Calculated properties

When NbCu3S2O2 [No. 35] is calculated with DFT-r2SCAN, the unit cell volume (16 atoms) is 303.1 Å³. We ran optPBE-vdW on SnGaZn2Ba [No. 107] and found that its unit cell volume (Z = 2) is 248.8 Å³. We ran DFT-PBE on BiRh2Zr2Sb [No. 160] and found that its unit cell volume (hexagonal axes) is 390.3 Å³ and its number of atoms in the cell is 18. When Hg3AsS4Br [No. 186] is calculated with optB88-vdW, the unit cell volume (Z = 2) is 464.6 Å³ and the volume per atom is 25.81 Å³. We ran DFT-r2SCAN on lithium tetrafluoroborate [No. 9] and found that its unit cell volume is 358.6 Å³ and its number of atoms in the cell is 24. When K2NiSe2 [Immm] is calculated with r²SCAN+rVV10, the unit cell volume (10 atoms) is 250.4 Å³. When CuMnY [No. 74] is calculated with DFT-r2SCAN, the unit cell volume is 220.8 Å³, the number of formula units Z is 4 and the volume per atom is 18.40 Å³. When Ru3TiB2 [No. 38] is calculated with DFT-r2SCAN, the unit cell volume is 804.2 Å³, the number of atoms in the cell is 72 and the volume per atom is 11.17 Å³. When Ga2BaSi2 [No. 164] is calculated with DFT-PBEsol, the unit cell volume is 116.2 Å³, the number of atoms in the cell is 5 and the volume per atom is 23.24 Å³. When Ni9Mo2Ti [No. 160] is calculated with PET-OMat-S (machine-learned potential), the unit cell volume (hexagonal axes, Z = 3) is 425.2 Å³. When Pb2Bi2Te2Se3 [P-3m1] is calculated with r²SCAN+rVV10, the unit cell volume is 281.0 Å³ and the number of formula units Z is 1. We ran DFT-r2SCAN on Ni7Re [No. 225] and found that its unit cell volume is 353.0 Å³ and its number of atoms in the cell is 32.